{"compound": "CrTi3Te8", "space_group": "R-3m, rhombohedral", "method": "r²SCAN+rVV10", "cell volume (hexagonal axes) [Å³]": 1005, "number of atoms in the cell": 36}
{"compound": "V2AgN", "space_group": "P63/mmc", "method": "DFT (r2SCAN)", "cell volume (8 atoms) [Å³]": 99.04, "volume per atom [Å³]": 12.38}
{"compound": "Sc3AlO6", "space_group": "R-3", "method": "DFT (r2SCAN)", "cell volume (hexagonal axes) [Å³]": 658.8, "number of atoms in the cell": 60}
{"compound": "Sc5Rh", "space_group": "C2/m, monoclinic", "method": "hybrid DFT (HSE06)", "cell volume [Å³]": 267.8, "number of atoms in the cell": 12, "volume per atom [Å³]": 22.32}
{"compound": "Sc2GaAl2N5", "space_group": "R3m, rhombohedral", "method": "PET-OMAD-S (machine-learned potential)", "cell volume (hexagonal axes) [Å³]": 289.9, "number of formula units Z": 3}
{"compound": "VOF2", "space_group": "Cc, monoclinic", "method": "r²SCAN+U", "cell volume [Å³]": 196.2, "number of atoms in the cell": 16}
{"compound": "Fe2CoGe", "space_group": "F-43m", "method": "AM05", "cell volume (16 atoms) [Å³]": 177.6, "volume per atom [Å³]": 11.10}
{"compound": "Ir8AgPtCu2", "space_group": "Imm2", "method": "PET-OMat-S (machine-learned potential)", "cell volume (24 atoms) [Å³]": 348.1}
{"compound": "Ga2O3", "space_group": "I4/mmm, tetragonal", "method": "r²SCAN+rVV10", "cell volume [Å³]": 101.2, "number of atoms in the cell": 10}
{"compound": "HfZrO4", "space_group": "P21/c", "method": "DFT-PBE", "cell volume [Å³]": 154.5, "number of atoms in the cell": 12}
{"compound": "Na4MoSe5", "space_group": "P1, triclinic", "method": "DFT (r2SCAN)", "cell volume [Å³]": 1865, "number of formula units Z": 7}
{"compound": "Sc2FePt", "space_group": "P4/mmm, tetragonal", "method": "PET-OMat-S (machine-learned potential)", "cell volume [Å³]": 65.88, "number of atoms in the cell": 4}
{"compound": "HgGaBiSe", "space_group": "P63mc", "method": "r²SCAN+rVV10", "cell volume (8 atoms) [Å³]": 242.4, "volume per atom [Å³]": 30.30}
{"compound": "FeCu3", "space_group": "P-6m2", "method": "DFT (r2SCAN)", "cell volume (4 atoms) [Å³]": 46.56, "volume per atom [Å³]": 11.64}
{"compound": "BaCa2PN", "space_group": "Cc, monoclinic", "method": "DFT-PBEsol", "cell volume (20 atoms) [Å³]": 472.6}
{"compound": "La2VPt3Ge4", "space_group": "P-4m2, tetragonal", "method": "DFT (r2SCAN)", "cell volume (Z = 1) [Å³]": 195.5, "volume per atom [Å³]": 19.55}
{"compound": "ThGeTe", "space_group": "I4/mmm", "method": "r²SCAN+rVV10", "cell volume [Å³]": 325.0, "number of atoms in the cell": 12}
{"compound": "LiYFe", "space_group": "Pnma", "method": "DFT-PBE", "cell volume [Å³]": 468.2, "number of formula units Z": 8}
{"compound": "MgTiGa2", "space_group": "P4/mmm, tetragonal", "method": "DFT (LDA)", "cell volume (Z = 1) [Å³]": 62.40, "volume per atom [Å³]": 15.60}
{"compound": "WMoCo2B2", "space_group": "Pmn21, orthorhombic", "method": "DFT (r2SCAN)", "cell volume [Å³]": 120.8, "number of formula units Z": 2}
{"compound": "Sc3Hf3Hg2PbB8N", "space_group": "P3m1, trigonal", "method": "DFT (r2SCAN)", "cell volume (18 atoms) [Å³]": 235.8}
{"compound": "Ba2Rh2Al", "space_group": "R-3m, rhombohedral", "method": "r²SCAN+SOC", "cell volume (hexagonal axes, Z = 3) [Å³]": 490.7}
{"compound": "Sc2CrRh5B2", "space_group": "P4/mbm, tetragonal", "method": "DFT-PBE", "cell volume [Å³]": 268.8, "number of atoms in the cell": 20}
{"compound": "TaN", "space_group": "P63/mmc, hexagonal", "method": "SG4", "cell volume [Å³]": 42.43, "number of atoms in the cell": 4}